Ba2MgBi2 [Ibam], holes by r2SCAN with spin–orbit coupling (remark: The undoped crystal's own electrons and holes change the coefficient by 10 μV/K or more up to 10¹⁸ per cm³ at 600 K and up to 10¹⁹ at 900 K, and the second set's often at heavier doping and lower temperature too. Those values hang on the gap, and on giving electrons and holes the same relaxation time. r2SCAN usually makes a gap too narrow. HSE06 gives these bands a gap of 0.51 eV) => Seebeck coefficient at 900 K and a carrier concentration of 1e+18 cm⁻³ 14 uV/K, Seebeck coefficient at 900 K and a carrier concentration of 1e+19 cm⁻³ 190 uV/K, Seebeck coefficient at 900 K and a carrier concentration of 1e+20 cm⁻³ 238 uV/K, Seebeck coefficient at 900 K and a carrier concentration of 1e+21 cm⁻³ 86 uV/K
orthorhombic Sr₅As₄ [Cmce], free holes by r2SCAN with spin–orbit coupling (remark: The undoped crystal's own electrons and holes change the coefficient by 10 μV/K or more up to 10¹⁸ per cm³ at 600 K and up to 10¹⁹ at 900 K, and the second set's often at heavier doping and lower temperature too. Those values hang on the gap, and on giving electrons and holes the same relaxation time. r2SCAN usually makes a gap too narrow. HSE06 gives these bands a gap of 1.03 eV) => Seebeck coefficient at 900 K and a carrier concentration of 1e+18 cm⁻³ 21 uV/K, Seebeck coefficient at 900 K and a carrier concentration of 1e+19 cm⁻³ 248 uV/K, Seebeck coefficient at 900 K and a carrier concentration of 1e+20 cm⁻³ 242 uV/K, Seebeck coefficient at 900 K and a carrier concentration of 1e+21 cm⁻³ 67 uV/K
DyPdSb [P63mc], electrons by r2SCAN with spin–orbit coupling (remark: The undoped crystal's own electrons and holes change the coefficient by 10 μV/K or more up to 10²¹ per cm³ at 300 K, up to 10²¹ at 600 K and up to 10²¹ at 900 K, and the second set's often at heavier doping and lower temperature too. Those values hang on the overlap, and on giving electrons and holes the same relaxation time. In the DFT code and without spin-orbit coupling, HSE06 gives these bands no gap) => Seebeck coefficient at 900 K and a carrier concentration of 1e+18 cm⁻³ -4 uV/K, Seebeck coefficient at 900 K and a carrier concentration of 1e+19 cm⁻³ -6 uV/K, Seebeck coefficient at 900 K and a carrier concentration of 1e+20 cm⁻³ -20 uV/K, Seebeck coefficient at 900 K and a carrier concentration of 1e+21 cm⁻³ -80 uV/K
monoclinic ScBaF₅ [C2/c], n-type carriers by HSE06 with spin–orbit coupling (remark: The electrons are so heavy that they may hop rather than move in bands, which the calculation assumes) => Seebeck coefficient at 900 K and a carrier concentration of 1e+18 cm⁻³ -851 uV/K, Seebeck coefficient at 900 K and a carrier concentration of 1e+19 cm⁻³ -653 uV/K, Seebeck coefficient at 900 K and a carrier concentration of 1e+20 cm⁻³ -454 uV/K, Seebeck coefficient at 900 K and a carrier concentration of 1e+21 cm⁻³ -254 uV/K
SrBi2Ta2O9 [I4/mmm], holes by r2SCAN with spin–orbit coupling => Seebeck coefficient at 900 K and a carrier concentration of 1e+18 cm⁻³ 837 uV/K, Seebeck coefficient at 900 K and a carrier concentration of 1e+19 cm⁻³ 638 uV/K, Seebeck coefficient at 900 K and a carrier concentration of 1e+20 cm⁻³ 440 uV/K, Seebeck coefficient at 900 K and a carrier concentration of 1e+21 cm⁻³ 239 uV/K
CaLa2B10O19 [C2], electrons by HSE06 with spin–orbit coupling (remark: The electrons are so heavy that they may hop rather than move in bands, which the calculation assumes) => Seebeck coefficient at 900 K and a carrier concentration of 1e+18 cm⁻³ -829 uV/K, Seebeck coefficient at 900 K and a carrier concentration of 1e+19 cm⁻³ -631 uV/K, Seebeck coefficient at 900 K and a carrier concentration of 1e+20 cm⁻³ -432 uV/K, Seebeck coefficient at 900 K and a carrier concentration of 1e+21 cm⁻³ -233 uV/K
InTaO3 [C2/m], holes by HSE06 with spin–orbit coupling => Seebeck coefficient at 900 K and a carrier concentration of 1e+18 cm⁻³ 760 uV/K, Seebeck coefficient at 900 K and a carrier concentration of 1e+19 cm⁻³ 562 uV/K, Seebeck coefficient at 900 K and a carrier concentration of 1e+20 cm⁻³ 363 uV/K, Seebeck coefficient at 900 K and a carrier concentration of 1e+21 cm⁻³ 160 uV/K
rhombohedral hafnium(IV) selenide [R3̄m], free holes by HSE06 with spin–orbit coupling => Seebeck coefficient at 900 K and a carrier concentration of 1e+18 cm⁻³ 344 uV/K, Seebeck coefficient at 900 K and a carrier concentration of 1e+19 cm⁻³ 384 uV/K, Seebeck coefficient at 900 K and a carrier concentration of 1e+20 cm⁻³ 208 uV/K, Seebeck coefficient at 900 K and a carrier concentration of 1e+21 cm⁻³ 81 uV/K